Simulation summary

r²SCAN and HSE06 predicts that cubic gadolinium pyrogermanate has an electronic permittivity of 4.06, an ionic permittivity of 13.5, a refractive index of 2.01, a birefringence of 0.000, a reflectance below the gap of 0.113 and an electronic polarisability of 15.1 Å³ per formula unit. Measurements on Gd2Ge2O7 (phase not stated) find a refractive index of 1.922. HSE gives C$_{4}$H$_{12}$Cu$_{3}$Mo$_{2}$N$_{2}$O$_{10}$ (P$\bar{1}$) an electronic permittivity of 3.48, a refractive index of 1.87, a birefringence of 0.084, a reflectance below the gap of 0.091 and an electronic polarisability of 31.6 Å³ per formula unit. r²SCAN gives Ca$_{7}$Si$_{16}$O$_{39}$ (R3) an electronic permittivity of 2.27, a lowest optical vibration at Γ of 47 cm⁻¹ and a highest vibration at Γ, with the longitudinal shift of 1266 cm⁻¹. HSE predicts that Mg(HSeO$_{3}$)$_{2}$·4H$_{2}$O (C2/c) has an electronic permittivity of 2.38, a refractive index of 1.54, a birefringence of 0.055, a reflectance below the gap of 0.045 and an electronic polarisability of 17.7 Å³ per formula unit. r²SCAN gives SnIn$_{2}$TeO$_{8}$ (Cmmm) an electronic permittivity of 4.18, an ionic permittivity of 7.66, a refractive index of 2.04, a birefringence of 0.138, a reflectance below the gap of 0.118 and an electronic polarisability of 18.3 Å³ per formula unit. r²SCAN+D3 gives fluorite-type lead(II) fluoride an electronic permittivity of 3.19. Measurements on it find an electronic permittivity of 2.9 (fluorite, approximate value). r²SCAN predicts that Sr2ZnWO6 (I4/m) has an electronic permittivity of 4.40, an ionic permittivity of 24.1, a refractive index of 2.10, a birefringence of 0.008, a reflectance below the gap of 0.125 and an electronic polarisability of 15.8 Å³ per formula unit. r²SCAN predicts that AlLaSrS$_{4}$ (P2$_{1}$/m) (remark: has imaginary modes) has an electronic permittivity of 5.01, a refractive index of 2.24, a birefringence of 0.089, a reflectance below the gap of 0.146, an electronic polarisability of 23.7 Å³ per formula unit and a highest polar longitudinal frequency of 518 cm-1. HSE gives C$_{4}$H$_{20}$MnN$_{2}$O$_{10}$S$_{2}$ (P$\bar{1}$) an electronic permittivity of 2.49, a refractive index of 1.58, a birefringence of 0.052, a reflectance below the gap of 0.050 and an electronic polarisability of 25.9 Å³ per formula unit. HSE gives CrMnAsO$_{6}$ (P4$_{2}$nm) an electronic permittivity of 5.79, a refractive index of 2.41, a birefringence of 0.200, a reflectance below the gap of 0.170 and an electronic polarisability of 12.4 Å³ per formula unit. HSE gives TiRhSn (Cm) an electronic permittivity of 21.8, a refractive index of 4.67, a birefringence of 0.133, a reflectance below the gap of 0.419 and an electronic polarisability of 11.6 Å³ per formula unit. r²SCAN and r²SCAN+rVV10 gives LuOI (P4/nmm) an electronic permittivity of 4.61, an ionic permittivity of 8.55, a refractive index of 2.15, a birefringence of 0.196, a reflectance below the gap of 0.133 and an electronic polarisability of 8.82 Å³ per formula unit. HSE predicts that VTaMgO$_{6}$ (P4$_{2}$nm) has an electronic permittivity of 5.93, a refractive index of 2.44, a birefringence of 0.063, a reflectance below the gap of 0.175 and an electronic polarisability of 14.2 Å³ per formula unit. r²SCAN gives ReLi$_{5}$O$_{6}$ (C2/m) an electronic permittivity of 4.13, an ionic permittivity of 16.2, a refractive index of 2.03, a birefringence of 0.072, a reflectance below the gap of 0.116 and an electronic polarisability of 12.5 Å³ per formula unit. r²SCAN gives CuYSrS$_{3}$ (P2$_{1}$/m) an electronic permittivity of 5.68, an ionic permittivity of 7.21, a refractive index of 2.38, a birefringence of 0.218, a reflectance below the gap of 0.167 and an electronic polarisability of 19.8 Å³ per formula unit. HSE predicts that Y2Cr3O12 (Fddd) has an electronic permittivity of 3.54, a refractive index of 1.88, a birefringence of 0.105, a reflectance below the gap of 0.094 and an electronic polarisability of 25.9 Å³ per formula unit.